Calculated properties

At the HSE06 level, Zn10Pt3O16 in Pmmm shows a cell volume V (29 atoms) of 318.1 Å³ and a volume per atom of 10.97 Å³. At the PET-OMAD-S (machine-learned potential) level, KCuInGaTe4 in I-4 shows a cell volume V of 533.0 Å³, a number of atoms in the cell of 16 and a volume per atom of 33.31 Å³. At the rSCAN level, RhCu3 in Cmmm shows a cell volume V of 97.53 Å³ and a number of formula units Z of 2. At the PBEsol level, NiAs-type aluminum arsenide shows a cell volume V of 72.30 Å³, a number of atoms in the cell of 4 and a volume per atom of 18.08 Å³. At the r2SCAN level, MgCdZn4Se6 in Cm shows a cell volume V of 583.0 Å³, a number of atoms in the cell of 24 and a volume per atom of 24.29 Å³. According to MACE-MPA-0 (machine-learned potential), Cd2STe in R-3m has a cell volume V (hexagonal axes) of 297.4 Å³ and a number of atoms in the cell of 12. According to PBE+U, In2CrNiO6 in P21/c has a cell volume V (Z = 2) of 218.6 Å³. According to PBE+SOC, rock-salt hafnium monoboride in Fm-3m has a cell volume V of 112.9 Å³ and a number of atoms in the cell of 8. According to r2SCAN, Bi2O2S in Pnnm has a cell volume V of 180.9 Å³ and a number of formula units Z of 2. According to GFN1-xTB (tight binding), In3GaN4 in P3m1 has a cell volume V of 129.0 Å³ and a number of atoms in the cell of 8. According to r2SCAN+rVV10, palladium diselenide (PdSe2) in C2/m has a cell volume V of 273.2 Å³ and a number of formula units Z of 4. According to PBEsol, In2Ga5P7 in R3m has a cell volume V (hexagonal axes) of 905.7 Å³ and a number of formula units Z of 3. At the r2SCAN+SOC level, La2Pd6Sn in P-3m1 shows a cell volume V (9 atoms) of 180.1 Å³. According to MACE-MPA-0 (machine-learned potential), GdZn2SiGe in P4/mmm has a cell volume V of 183.5 Å³ and a number of atoms in the cell of 10. At the r2SCAN level, Au4Tl2Si in C2/m shows a cell volume V (Z = 4) of 631.7 Å³. At the HSE06 level, HfZrCo2Zn in C2 shows a cell volume V of 153.8 Å³ and a number of formula units Z of 2.